Simulation summary

r2SCAN+rVV10 gives Na2CeMgSe4 (P2/m) a distance to the convex hull of 16 meV per atom, an E_coh of 4.00 eV/atom and a density ρ of 4.47 g/cc.
DFT (r2SCAN) gives cubic P6Ru7Zr4 (Im-3m) a wavelength of the dip in reflectivity of 580 nm and a reflectivity at the dip of 47 %.
hybrid DFT (HSE06) predicts that orthorhombic Cu3Ga2Pt3 (Pmmm) (on the lattice of Ag3Cu3Ga2) has a calculated band-gap energy of 0.00 eV.
DFT (r2SCAN) gives SrLa12Co6 (Im-3) a Weiss temperature θW of 156 K.
hybrid DFT (HSE06) gives triclinic Hf3O8Sn (P-1) a calculated band-gap energy of 5.05 eV.
DFT (r2SCAN) predicts that BaNb2F11 (Ibam) has a Fermi-level DOS projected onto Ba 5d orbitals (per eV per Ba atom) of 0.007, a Fermi-level DOS projected onto Nb 4d orbitals (per eV per Nb atom) of 0.46 and a Fermi-level DOS projected onto F 2p orbitals (per eV per F atom) of 0.025.
r2SCAN+rVV10 shifted to the HSE06 gap gives cubic BaI8Na6 (Fm-3m) a refractive index n (λ → ∞) of 1.87, an electronic dielectric constant of 3.50, a RI at 589 nm of 1.93, an Abbe no. of 24, an optical absorption edge at 1 μm⁻¹ (direct transitions only) of 4.66 eV and a calculated energy difference ΔE (absorption onset minus band gap) of 0.02 eV.
hybrid DFT (HSE06) predicts that monoclinic Al2Cs2P2S (C2/m) (+2% biaxial strain in the (001) plane, other dimensions held) has a calculated band-gap energy of 2.59 eV.
PET-OMat-S (machine-learned potential) gives orthorhombic GaLiMgO3 (Imm2) a lowest zone-centre optic mode frequency (negative when imaginary) of 206.1 cm⁻¹, a mean phonon thermal conductivity κph at a temperature of 300 K of 10.17 W/m·K and an isotropic average of the lattice thermal conductivity tensor at room temperature in the absence of isotopic disorder of 10.25 W/m·K.
DFT (r2SCAN) predicts that cubic CaCoY3 (Pm-3m) has a calculated band-gap energy of 0.00 eV.
hybrid DFT (HSE06) gives KBr2Cl4 (I-42d) a calculated band gap in one spin channel of 3.92 eV.
DFT (r2SCAN) predicts that monoclinic Ca3CdO12Ti3Zr (P2) has a cell volume per atom of 11.7 Å³/atom.
hybrid DFT (HSE06) predicts that ZnIn2VO6 (P1) has a calculated electronic gap between occupied and empty levels of 2.900 eV and a max. atomic spin moment ms of 0.812 μ_B.
DFT (PBEsol) predicts that tetragonal Pt5Ta4 (I4/mmm) has a cell volume per atom of 16.0 Å³/atom.
r2SCAN + SOC predicts that electrons in Bi(HSeO3)(SeO3) (Cmc21) has a peak thermoelectric power factor per relaxation time at room temperature of 4.9 ×10¹⁰ W/(m K² s), a peak thermoelectric power factor per relaxation time at 600 K of 11 ×10¹⁰ W/(m K² s) and a peak thermoelectric power factor per relaxation time at 900 K of 16 ×10¹⁰ W/(m K² s).
r2SCAN+rVV10 with HSE06 band edges predicts that N replacing S in orthorhombic Cd2HgS3 (Cmc2_1) (site 8b at 0.17 0.34 0.12, in the growth that favours it most) has an E_form (EF at midgap) of 4.04 eV.
DFT (r2SCAN) predicts that rhombohedral Ir3Mg2P (R-3m) has a bulk modulus K of 198 GPa.
PET-OMat-S (machine-learned potential) gives tetragonal NbTaTi (I4mm) a formation energy per atom of 0.06 eV/atom.
r2SCAN+D3 predicts that amorphous Ga0.15Ge0.4As0.05S0.4 (remark: a learned potential made the glass) has a formation energy of -0.248 eV/atom.
r2SCAN+rVV10 predicts that a W0.25Mo0.75Te2/GaS van der Waals heterostructure has an interlayer binding energy of 14.45 meV/Å², an interfacial distance of 3.726 Å and an interface dipole potential step of 0.041 eV.
r2SCAN + SOC predicts that orthorhombic BaMgP2Sr (Cmc2_1) has an intrinsic electrical conductivity in the a direction divided by the relaxation time at 900 K of 0.0014 ×10¹⁸ per Ω m s, a b-axis electrical conductivity per relaxation time σ/τ of the undoped material at 900 K of 0.00040 ×10¹⁸ per Ω m s and a σcc/τ at zero doping and T = 900 K of 0.00052 ×10¹⁸ per Ω m s.
DFT (r2SCAN) predicts that the (100) surface of tetragonal AlCu2InTe4 (I-42m) (12.2 Å film) has a valence band maximum below the vacuum level of 4.65 eV.
DFT (r2SCAN) predicts that the (221) surface of cubic ReW3 (Pm-3n) has an E_surf of 3.76 J m⁻².
r2SCAN+rVV10 predicts that amorphous Al0.35Sn0.31In0.2Ga0.14O1.655 (remark: a learned potential made the glass) has an average Born effective charge of Al of 2.86 e, an average Born effective charge of Ga of 3.00 e, an average Born effective charge of In of 3.23 e, an average Born effective charge of O of -1.99 e and an average Born effective charge of Sn of 3.95 e.
r2SCAN+rVV10 gives tetragonal Br6Rb4Tl (P4/mnc) a wavelength of the dip in reflectivity of 500 nm and a reflectivity at the dip of 6 %.
r2SCAN+U+rVV10 gives orthorhombic vanadium(III) oxybromide (Pmmn) a monolayer thickness between outermost atomic centers of 5.51 Å, a layer strain upon isolation from the bulk of 0.0 %, a bulk layer spacing d of 8.42 Å and a shortest interlayer contact distance d_min of 3.86 Å.
hybrid DFT (HSE06) gives Si on Ga's site in Bi3GaS6 (Cmc21) a (+/0) CTL above the VBM of 2.14 eV and a (+/0) CTL below the CBM of 0.00 eV.
DFT (r2SCAN) predicts that rhombohedral Ag4AuBr5 (R3m) has a r2SCAN gap without SOC of 0.34 eV.
r2SCAN shifted to the HSE06 gap gives rhombohedral AmBe2F8K2 (R-3m) a calculated energy difference ΔE (absorption onset minus band gap) of 1.44 eV, an optical absorption edge at 10 μm⁻¹ (direct transitions only) of 4.65 eV, a coefficient of direct absorption for 589 nm light of 0.00 per μm and an ideal solar cell efficiency for a 0.5 μm thick absorber with direct absorption only of 4.9 %.
DFT (r2SCAN) predicts that filled skutterudite Fe4LaP12 has a free-carrier plasma energy without interband screening of 1.60 eV, a lowest plasmon energy ħω_pl of 22.99 eV, a solar absorptance αs (opaque) of 57 %, a visible transmittance T_vis at a film thickness of 10 nm of 22 % and an average interband dielectric loss factor ε″ over the 800–2500 nm band of 3.6.
HSE06 + SOC gives mobile electrons in monoclinic BCl2H4KZn (P2_1/m) a peak thermoelectric power factor per relaxation time at room temperature of 3.1 ×10¹⁰ W/(m K² s).
Boltzmann equation in r2SCAN, with Sn's mass set to 28.1 predicts that tetragonal Li2SnTe4Zn (I-42m) (temperature: 300, mass of: Sn, mass: 28.1) has a share of κ_lat due to interband phonon tunnelling at room temperature (r2SCAN, Boltzmann equation, mass substitution on one element) of 1.43 %, a 4-phonon to total scattering rate ratio τ_4ph⁻¹/τ_tot⁻¹ for heat-carrying modes with one element's mass rescaled (phonon BTE, r2SCAN, 300 K) of 19.0 %, a phonon mean free path at 50% cumulative lattice thermal conductivity at room temperature (BTE, r2SCAN, one element's mass changed) of 55.1 nm, an a-axis lattice thermal conductivity κ_lat at room temperature with mass substitution on one element (r2SCAN, phonon BTE) of 6.92 W/m·K, a b-axis lattice thermal conductivity at room temperature (BTE, r2SCAN) with the atomic mass of one element changed of 6.92 W/m·K and a r²SCAN Boltzmann transport lattice thermal conductivity κ_lat along c at room temperature with an artificial mass for one element of 3.21 W/m·K.